Calculated properties

Calculations on Zn$_{5}$Ga$_{12}$O$_{2}$N$_{14}$ [#6] with r²SCAN yield a cell volume of 401.3 Å³ and a number of formula units Z of 1.

With Hartree-Fock, we obtain for MgCdSTe [#160] a cell volume V (hexagonal axes) of 367.5 Å³ and a number of formula units Z of 3.

With r²SCAN, we obtain for lutetium nickel oxide (LuNi$_{7}$O$_{12}$) [#204] a conventional cell volume of 362.8 Å³ and a number of formula units Z of 2.

Calculations on orthorhombic CaGeO$_{3}$ perovskite with r²SCAN yield a cell volume V of 207.2 Å³ and a number of atoms in the cell of 20.

Calculations on YAuAgMg intermetallic [#216] with r2SCAN-L yield a cell volume (Z = 4) of 334.1 Å³ and a volume per atom of 20.88 Å³.

Calculations on Zn$_{2}$(BO$_{3}$)(OH) [#4] with r²SCAN yield a cell volume of 189.3 Å³, a number of atoms in the cell of 16 and a volume per atom of 11.83 Å³.

Calculations on Cd$_{6}$SSe$_{5}$ [#156] with GGA-PBE yield a unit cell volume (Z = 1) of 347.4 Å³.

With GGA-PBE, we obtain for lutetium nickel iridium boride (LuNiIrB) [#153] a unit cell volume of 171.4 Å³, a number of atoms in the cell of 12 and a volume per atom of 14.28 Å³.